Cu2TcOCl4 (space group P4/m) by r²SCAN+rVV10 => maximum local magnetic moment 0.23 Bohr magnetons, saturation magnetization 0.03 T, magnitude of the spin polarisation P at the Fermi energy 36 %
orthorhombic NaGdSiS4 (space group Pnma, no. 62) by DFT-HSE06 => maximum local magnetic moment 6.98 Bohr magnetons, saturation magnetization 0.48 T, energy advantage of parallel spin alignment over the best alternative arrangement 0.0 meV per magnetic atom
monoclinic Eu2PO3N (space group C2/m, no. 12) by r²SCAN+rVV10 => maximum local magnetic moment 6.72 Bohr magnetons, saturation magnetization 1.76 T, energy advantage of parallel spin alignment over the best alternative arrangement 3 meV per magnetic atom
tetragonal Co2NiPd (space group P4_2/mmc, no. 131) by DFT-r2SCAN => maximum local magnetic moment 2.13 Bohr magnetons, saturation magnetization 1.23 T, magnitude of the spin polarisation P at the Fermi energy 63 %, energy advantage of parallel spin alignment over the best alternative arrangement 151.8 meV per magnetic atom
TbAcFe2O6 (space group Pmc21) by r²SCAN+U (remark: 4f moments left out) => maximum local magnetic moment 3.89 Bohr magnetons, saturation magnetization 0.00 T, energy advantage of parallel spin alignment over the best alternative arrangement -229 meV per magnetic atom
tetragonal RaFeSi2O6 (space group P4/mmm, no. 123) by r²SCAN+U => maximum local magnetic moment 3.46 Bohr magnetons, saturation magnetization 0.00 T, energy advantage of parallel spin alignment over the best alternative arrangement -35 meV per magnetic atom
Na2MnP2 (space group Ibam) by DFT-r2SCAN => maximum local magnetic moment 2.17 Bohr magnetons, saturation magnetization 0.00 T, magnitude of the spin polarisation P at the Fermi energy 0.0 %, energy advantage of parallel spin alignment over the best alternative arrangement -48 meV per magnetic atom
hexagonal GdWB4 (space group P6/mmm, no. 191) by DFT-r2SCAN => maximum local magnetic moment 6.95 Bohr magnetons, saturation magnetization 1.30 T, magnitude of the spin polarisation P at the Fermi energy 23 %, energy advantage of parallel spin alignment over the best alternative arrangement 7 meV per magnetic atom